Computed values

α-hafnium nitride chloride, two-dimensional crystal, 1L by PBE+D3(BJ) -> cleavage energy Ecl 0.25 J m-2
NbWS4 (Pm), sheet, 1 layer by PBE+D3(BJ) -> cleavage energy Ecl 0.61 J m-2